First-principles data

LaCoPdP2 in P4/nmm by r²SCAN -> cell volume per atom 16.3 Å^3/atom
Mg(O<sub>2</sub>)F<sub>2</sub> in C2/m, #12 by HSE06 -> calculated smallest valence-to-conduction band separation at the same k-point 4.68 eV
Li4AgAu3O4 in C2/m by HSE06 -> softest optical mode frequency at q = 0 (negative if unstable) 36.22 1/cm
Ni(BF<sub>4</sub>)F in I-4, #82 by r2SCAN+U+rVV10 (remark: the magnetic order is undecided) -> net magnetization 0.29 μB per atom
RbY(TeO<sub>3</sub>)<sub>2</sub> in Pnma, #62 by r²SCAN -> net magnetization 0.00 μB per atom
Sc3ReB7 in Cmcm by r²SCAN -> cell volume per atom 10.3 Å^3/atom
CuNbMoTe4 in Pbcm by HSE06 -> cell volume per atom 24.1 Å^3/atom
NaCuThTe<sub>3</sub> in Cmcm, #63 by r2SCAN+rVV10 -> E<sub>hull</sub> 7 meV/atom, energy of cohesion 4.24 eV/atom, ρ 6.45 g/cc, heat of formation with spin-orbit effects included -1.050 eV/atom
wolframite-type MgWO<sub>4</sub>, holes by r2SCAN + spin-orbit coupling -> Seebeck coefficient α for a doping density of 1e+18/cm³ at 900 K 869 μV K⁻¹, Seebeck coefficient α for a doping density of 1e+19/cm³ at 900 K 670 μV K⁻¹, Seebeck coefficient α for a doping density of 1e+20/cm³ at 900 K 472 μV K⁻¹, Seebeck coefficient α for a doping density of 1e+21/cm³ at 900 K 274 μV K⁻¹
Ti3Rh4Au in P4/mmm by r²SCAN -> intraband plasma frequency 2.86 eV, rms Fermi velocity ⟨v_F²⟩^(1/2) 2.98 ×10⁵ m/s, bulk resistivity × electron mean free path 20.3 ×10⁻¹⁶ Ω m², minimum plasma energy ħω_p 2.09 eV, ħω_p (max) 3.99 eV, electrical resistivity times electron mean free path (ρ·λ) for transport along the best axis 10.6 ×10⁻¹⁶ Ω m²
CsBaSi<sub>2</sub>NH<sub>6</sub>F<sub>22</sub> in P1, #1 by r²SCAN -> cell volume per atom 14.1 Å^3/atom
L12 ScAl<sub>3</sub> in Pm-3m, #221 by HSE06+D3 -> elastic stiffness c33 220 GPa, elastic stiffness c44 93.6 GPa, elastic stiffness c66 93.6 GPa
RbTiSnCl<sub>6</sub> in C2, #5 by r2SCAN+U+rVV10 -> Ti magnetic moment 0.83 μB
C8H10N4Se2 in C2/c by r2SCAN+rVV10 -> elastic constant C<sub>44</sub> 12.2 GPa, elastic constant C<sub>55</sub> 3.7 GPa, elastic constant C<sub>66</sub> 6.2 GPa, elastic constant C<sub>15</sub> 0.5 GPa, elastic constant C<sub>25</sub> -0.4 GPa, elastic constant C<sub>35</sub> -2.4 GPa
Ga₂Ru₄CrSc in No. 123 by r²SCAN -> electric field gradient (EFG) V<sub>zz</sub> at scandium nuclei -0.32 ×10²¹ V/m², electric field gradient asymmetry η at the scandium nucleus 0.00, abs(C<sub>Q</sub>) for Sc 1.68 MHz, maximum scandium nuclear quadrupole resonance (NQR) frequency 0.359 MHz, electric field gradient (EFG) V<sub>zz</sub> at chromium nuclei -0.09 ×10²¹ V/m², electric field gradient asymmetry η at the chromium nucleus 0.00
ScCu<sub>4</sub>Zn<sub>2</sub>Al in R-3m, #166 by r²SCAN -> Im ε<sub>inter</sub> at ħω = 3 eV 13, Im ε<sub>inter</sub> at ħω = 5 eV 6.5
Sr<sub>3</sub>PdBi<sub>3</sub> in C2/m, #12 by r2SCAN+rVV10 -> average QTAIM atomic volume of Sr 21.4 Å^3, average QTAIM atomic volume of Pd 27.0 Å^3, average QTAIM atomic volume of Bi 44.3 Å^3
BaSnAs in P4/nmm, #129 by r2SCAN+rVV10 -> ε<sub>1</sub> at 633 nm 2.6, ε″(633 nm) 9.9
CoRuSi in P4/nmm by r²SCAN -> electric field gradient (EFG) V<sub>zz</sub> at cobalt nuclei 2.11 ×10²¹ V/m², electric field gradient asymmetry η at the cobalt nucleus 0.00, abs(C<sub>Q</sub>) for Co 21.4 MHz, maximum cobalt nuclear quadrupole resonance (NQR) frequency 4.58 MHz, electric field gradient (EFG) V<sub>zz</sub> at ruthenium nuclei -9.53 ×10²¹ V/m², electric field gradient asymmetry η at the ruthenium nucleus 0.00
stannite Cu<sub>2</sub>CdSnS<sub>4</sub> in I-42m, #121, 119Sn Mössbauer spectrum by r²SCAN -> isomeric shift of Sn referred to CaSnO<sub>3</sub> or SnO<sub>2</sub> 1.62 mm/s, Sn quadrupole splitting 0.12 mm/s, electric field gradient (EFG) V<sub>zz</sub> at tin nuclei -1.49 ×10²¹ V/m², electric field gradient asymmetry η at the tin nucleus 0.00
Ba<sub>2</sub>IrZnN in P4/mmm, #123 by AM05 (remark: without LO-TO splitting) -> highest phonon wavenumber at q = 0 (without LO–TO splitting) 846 1/cm
baddeleyite-type TiO2 in P21/c, holes by HSE06 + spin-orbit coupling -> Seebeck coefficient α for a doping density of 1e+18/cm³ at 600 K 751 μV K⁻¹, Seebeck coefficient α for a doping density of 1e+19/cm³ at 600 K 553 μV K⁻¹, Seebeck coefficient α for a doping density of 1e+20/cm³ at 600 K 357 μV K⁻¹, Seebeck coefficient α for a doping density of 1e+21/cm³ at 600 K 174 μV K⁻¹
TiMnRh<sub>2</sub> in P4/mmm, #123 by r²SCAN -> Ti magnetic moment -0.12 μB, Mn magnetic moment 3.97 μB, Rh magnetic moment 0.51 μB
PtNi<sub>2</sub>Ge<sub>3</sub> in P4/mmm, #123 by r²SCAN -> softest optical mode frequency at q = 0 (negative if unstable) 29.83 1/cm